Simulation summary

When Y₂BiSbO₈ (space group Cmmm) is calculated with r2SCAN, the unit cell volume (24 atoms) is 332.2 Å³ and the volume per atom is 13.84 Å³.

We ran MACE-MPA-0 (machine-learned potential) on ZrSiGe2O8 (space group P2/m) and found that its unit cell volume (12 atoms) is 121.5 Å³ and its volume per atom is 10.13 Å³.

When HfSiC₂ (space group R3m) is calculated with PET-OMAD-S (machine-learned potential), the volume of the conventional unit cell (hexagonal axes) is 156.4 Å³ and the number of atoms in the cell is 12.

We ran MS-PBEl on LaBiFe₂O₆ (space group R32) and found that its unit cell volume (hexagonal axes) is 369.7 Å³ and its number of formula units Z is 3.

When NaLi₃TiSe₄ (space group P4̄3m) is calculated with r²SCAN+rVV10, the cell volume V (Z = 1) is 229.2 Å³.

When Ni2Rh3 (space group C2/m) is calculated with r2SCAN, the volume of the unit cell (Z = 2) is 126.8 Å³ and the volume per atom is 12.68 Å³.

We ran SevenNet-0 (machine-learned potential) on Mg₄RhNi₂Ag (space group R3̄m) and found that its unit-cell volume (hexagonal axes) is 372.9 Å³ and its number of atoms in the cell is 24.

When IrGe (space group Pnma) is calculated with r2SCAN, the conventional cell volume is 125.3 Å³ and the number of formula units Z is 4.

We ran SCAN on NaKSe (space group P4/nmm) and found that its unit cell volume is 180.1 Å³ and its number of atoms in the cell is 6.

When LaAl3C3 (space group P63/mmc) is calculated with PBEsol, the cell volume V (14 atoms) is 186.3 Å³.

We ran vdW-DF2 on rock-salt NbC and found that its unit cell volume (Z = 4) is 95.33 Å³ and its volume per atom is 11.92 Å³.

When alpha-Fe is calculated with PBE, the unit cell volume (2 atoms) is 23.16 Å³ and the volume per atom is 11.58 Å³.

We ran r2SCAN on KBi₂O₂Cl₃ (space group Cmcm) and found that its unit cell volume is 727.4 Å³ and its number of formula units Z is 4.

When Y₅ScN₆ (space group C2/m) is calculated with r2SCAN, the cell volume is 339.1 Å³ and the number of formula units Z is 2.

When Hg₅SSe₂Te₂ (space group R3m) is calculated with r²SCAN+D3(BJ), the conventional cell volume (hexagonal axes, 30 atoms) is 917.2 Å³ and the volume per atom is 30.57 Å³.

When LiHfRhSn (space group F-43m) is calculated with r2SCAN, the unit cell volume (16 atoms) is 262.1 Å³ and the volume per atom is 16.38 Å³.